Simulation summary

A S_B center in CaB₄S₇ (Pmn2₁) (Wyckoff site 4b, x = 0.12, y = 0.67, z = 0.37, growth conditions minimizing the defect formation energy) was studied in r2SCAN with HSE06 band edges (remark: further charges may be stable), where its formation energy ΔEf with the Fermi level at the center of the bandgap equals 3.07 eV.

A S_Ge center in GeSeS (P2₁/c) (defect formation energy minimized over growth conditions) was studied in r2SCAN+rVV10 with HSE06 band edges (remark: further charges may be stable), where its formation energy ΔEf with the Fermi level at the center of the bandgap equals 2.05 eV.

An Ag_Sn center in Ag₂SnGeS₄ (Pmn2₁) (defect formation energy minimized over growth conditions) was studied in r2SCAN with HSE06 band edges, where its formation energy ΔEf with the Fermi level at the center of the bandgap equals 0.06 eV.

F on O's site in Ruddlesden-Popper Sr2SnO4 (I4/mmm) (site 4e at 0 0 0.16, in the growth that favours it most) was studied in r2SCAN with HSE06 band edges, where its formation energy ΔEf with the Fermi level at the center of the bandgap equals -0.03 eV.

Within r2SCAN+rVV10 with HSE06 band edges, an Al_Ge center in ZnInGeAs₃ (Cm) (defect formation energy minimized over growth conditions) is found to have a formation energy ΔEf with the Fermi level at the center of the bandgap of 0.04 eV.

A V_Se center in AgGaSiSe₄ (I-4) (defect formation energy minimized over growth conditions) was studied in r2SCAN+rVV10 with HSE06 band edges, where its formation energy ΔEf with the Fermi level at the center of the bandgap equals 1.49 eV.

Within r2SCAN+rVV10 with HSE06 band edges, Li on Be's site in CdBeTe2 (I-42d) (in the growth that favours it most) is found to have a formation energy ΔEf with the Fermi level at the center of the bandgap of -0.18 eV.

Within r2SCAN with HSE06 band edges, a S_B center in Sr₃B₂S₆ (C2/c) (defect formation energy minimized over growth conditions) is found to have a formation energy ΔEf with the Fermi level at the center of the bandgap of 0.85 eV.

Within r2SCAN with HSE06 band edges, interstitial Ca in gamma-Ca2SiO4 (Pnma) (in the growth that favours it most) is found to have a formation energy ΔEf with the Fermi level at the center of the bandgap of 0.49 eV.

A Cl_O center in NASICON-type RbSn₂(PO₄)₃ (at (0.09, 0.86, 0.7), Wyckoff 18f, defect E_form minimized over allowed chemical potentials) was studied in r2SCAN with HSE06 band edges, where its formation energy ΔEf with the Fermi level at the center of the bandgap equals 1.42 eV.

Within r2SCAN with HSE06 band edges, a P_Zn center in ZnInGaO₄ (R3m) (defect formation energy minimized over growth conditions) (remark: further charges may be stable) is found to have a formation energy ΔEf with the Fermi level at the center of the bandgap of -2.73 eV.

A Si_B center in Sr₆YAl(BO₃)₆ (R-3) (defect formation energy minimized over growth conditions) was studied in r2SCAN with HSE06 band edges, where its formation energy ΔEf with the Fermi level at the center of the bandgap equals 0.80 eV.